First-principles data

When orthorhombic Sr<sub>2</sub>Pt<sub>3</sub>Al<sub>9</sub> [Cmcm] is calculated with r2SCAN, the states at the Fermi level is 0.16 per eV per atom.

We ran r2SCAN on Sc4Hf4Zr [C2/m] and found that its states at the Fermi level is 0.94 per eV per atom.

We ran r2SCAN on monoclinic Ag<sub>6</sub>Ga<sub>5</sub>Al [C2/m] and found that its states at the Fermi level is 0.31 per eV per atom.

We ran r²SCAN+rVV10 on Y6Bi2SbTe3 [C2/m] and found that its states at the Fermi level is 0.39 per eV per atom.

When monoclinic SrP<sub>3</sub> [C2/m] is calculated with r2SCAN, the states at the Fermi level is 0.006 per eV per atom.

We ran r2SCAN on V5Mo2Al [I4/mmm] and found that its states at the Fermi level is 0.67 per eV per atom.

We ran r2SCAN on orthorhombic IrPd<sub>2</sub>Al<sub>2</sub> [Cmmm] and found that its states at the Fermi level is 0.16 per eV per atom.

When tetragonal Nb<sub>3</sub>Fe<sub>5</sub>B<sub>2</sub> [P4/mbm] is calculated with r2SCAN, the states at the Fermi level is 0.33 per eV per atom.